When NdNi4In (space group F-43m) is calculated with r2SCAN meta-GGA (remark: 4f moments left out), the total magnetic moment is 0.00 μB/formula unit.
When Na4MgAl2SnO8 (space group C2) is calculated with r2SCAN meta-GGA, the total spin moment per formula unit is 0.00 μB.
We ran r2SCAN meta-GGA on Zr7IrO16 (space group P1) (remark: the magnetic order is undecided) and found that its total spin moment is 1.00 μB/formula unit.
When CsLiAm2O4 (space group Cmcm) is calculated with r2SCAN meta-GGA, the magnetic moment is 12.0 μB per formula unit.
We ran r2SCAN meta-GGA on Rb2HfBi2 (space group Ibam) and found that its net moment is 0.00 μB/formula unit.
We ran DFT (PBE) on HfTaTi2O8 (space group Cmm2) (remark: another spin order may be lower) and found that its net magnetic moment is 1.00 μB/formula unit.
When Fe7Al2Si4 (space group P6/mmm) is calculated with r2SCAN meta-GGA, the magnetic moment per formula unit is 14.92 μB.
We ran PBEsol+SOC on Mn2NbB4 (space group Immm) and found that its total magnetic moment is 3.76 μB per formula unit.